Simulation summary

Within r2SCAN+rVV10, C10H18 in P21/c is found to have a mean Bader basin volume (C) of 10.1 Å³ and a mean Bader basin volume (H) of 6.8 Å³. Within r2SCAN with HSE06 band edges, a H interstitial defect (H_{i}) in PtSm2BaO5 in No. 127 (under the most favorable growth conditions for the defect) (remark: further charges may be stable) is found to have a formation energy with Fermi level in mid gap of 1.38 eV. Sn2Fe10NiBa2O22 in No. 164 (T/K = 300) was studied in r2SCAN+U, where its cubic forces at classical thermal displacements percent of harmonic equals 16, its four phonon percent of heat carrying phonons scattering equals 9 and its tunnelling percent of conductivity equals 13. Within r2SCAN, Y3Pd2Sn4 in C2/m is found to have a volume of 24.0 Å³ per atom. Within r2SCAN, AuSnP2 in C2/m is found to have a volume of 20.9 Å³ per atom. The In_Sn + Sn_In antisite pair in SnIn3O6 in No. 148 (charge: 0) was studied in r2SCAN, where its energy to exchange two nearby atoms equals -0.59 eV. Within r2SCAN+rVV10, Y4SbSe3 in No. 139 is found to have an interband ε2 (3 eV) of 4.1 and an interband ε2 (5 eV) of 7.2. Within HSE06 with spin–orbit coupling, the interface of In0.8125Ga0.1875As with InAs0.4375Sb0.5625, strained to GaSb (001) (remark: a layer has next to no gap) is found to have an electron barrier from the first layer into the second of 0.271 eV, a hole barrier from the first layer into the second of -0.476 eV, a computed first layer's gap of 0.221 eV and a computed second layer's gap of 0.017 eV. Within r2SCAN, PbZrO4 in I41/a is found to have a density of 8.24 g/cm³, an energy above competing phases of 47 meV/atom and a cohesive energy of 5.62 eV/atom. TlLa3 in No. 221 was studied in r2SCAN, where its field gradient Vzz (La) equals 13.9 ×10²¹ V/m², its field gradient's asymmetry (La) equals 0.00, its quadrupole coupling size (La) equals 69.5 MHz, its highest NQR line (La) equals 14.9 MHz and its field gradient Vzz (Tl) equals 0.00 ×10²¹ V/m². Within HSE06, the neutral O vacancy (V_{O}) (next to 4 Sc) in Sc4MgCaO8 in No. 160 (relative to the pure elements, supercell of 28 atoms) is found to have a formation energy of 6.84 eV. Within r2SCAN+U, Ni2CuTeO6 in No. 1 (T/K = 300) is found to have a lattice thermal conductivity (a) of 9.2 W/(m K), a lattice thermal conductivity (b) of 8.3 W/(m K) and a lattice thermal conductivity (c) of 8.8 W/(m K). Within r2SCAN, SnZn3Mg2 in No. 194 is found to have a colour CIELAB (L*) of 87, a colour CIELAB (a*) of 2, a colour CIELAB (b*) of -2 and a colour CIELAB (C*) of 3. PtFeP in No. 129 was studied in r2SCAN, where its mean Bader charge (Fe) equals 0.44 e, its mean Bader charge (Pt) equals -0.19 e and its mean Bader charge (P) equals -0.25 e. Within r2SCAN, V12AuSi3 in Pmmm (remark: metallic, and in good metals electrons carry most of the heat) is found to have a bulk over shear modulus of 2.05, a longitudinal sound speed of 6.48 km/s, a transverse sound speed of 3.52 km/s, a mean sound speed of 3.93 km/s, a Debye temperature of 495 K and a minimum lattice thermal conductivity of 1.3 W/(m K). Within r2SCAN, Al12IrMg16 in No. 8 is found to have a states at Fermi level with spin-orbit coupling of 0.34 per eV per atom and a cohesive energy with spin-orbit coupling of 2.73 eV/atom.